DFT results

1. CsCaN₃O₆ in R3: r²SCAN+D4 average volume per atom 15.2 Å3/atom
2. GeSi2O6 in C2/c, interstitial O, in the growth that favours it most: r²SCAN with HSE06 band edges formation energy E_f of the defect with charge +2 for a Fermi level at the top of the valence band 2.45 eV, formation energy E_f of the defect with charge +1 for a Fermi level at the top of the valence band 1.77 eV, formation energy E_f of the defect with charge 0 for a Fermi level at the top of the valence band 3.02 eV, formation energy E_f of the defect with charge -1 for a Fermi level at the top of the valence band 6.77 eV, formation energy E_f of the defect with charge -2 for a Fermi level at the top of the valence band 11.07 eV
3. K₂Na₂ZrSe₄ in C2/m: DFT-r2SCAN average volume per atom 29.1 Å3/atom
4. Sr₃Fe₂RuO₉ in P4/mmm: r²SCAN+U average volume per atom 12.0 Å3/atom
5. YCoZn₄ in F-43m: DFT-HSE06 theoretical band gap E_g 0.29 eV
6. SrAg₂F₈ in I422, positive charge carriers (holes): HSE06+SOC S at carrier concentration 1e+18 cm⁻³ and T = 300 K 669 uV/K, S at carrier concentration 1e+19 cm⁻³ and T = 300 K 471 uV/K, S at carrier concentration 1e+20 cm⁻³ and T = 300 K 278 uV/K, S at carrier concentration 1e+21 cm⁻³ and T = 300 K 117 uV/K
7. ScGaTe₃ in Pnma: r²SCAN+rVV10 unsigned quadrupole coupling constant (QCC) of Ga 8.36 MHz, frequency of the uppermost Ga NQR line 4.18 MHz
8. Ba₃Sr₄Ge₁₃ in P2₁/m: DFT-r2SCAN average volume per atom 27.1 Å3/atom
9. Fr₂TaSCl₅ in I4mm: r²SCAN+rVV10 average QTAIM atomic volume of Fr 39.5 Å³, average QTAIM atomic volume of Ta 11.4 Å³, average QTAIM atomic volume of S 32.7 Å³, average QTAIM atomic volume of Cl 31.0 Å³
10. W₃MoSe₆S₂ in P3m1: r²SCAN and r²SCAN+rVV10 (remark: signs depend on the cell's orientation) electro-optic tensor element r22 0.24 pm/V, electro-optic tensor element r33 0.12 pm/V, electro-optic tensor element r51 0.01 pm/V, electro-optic tensor element r13 0.00 pm/V
11. Ca₃Ga₂N₄ in C2/m: DFT-r2SCAN C44 73.2 GPa, C55 43.5 GPa, C66 70.0 GPa, C15 -14.3 GPa, C25 0.1 GPa, C35 12.6 GPa
12. TlSc₂I₆ in C2/m: r²SCAN+rVV10 net magnetic moment μ 0.00 Bohr magnetons per atom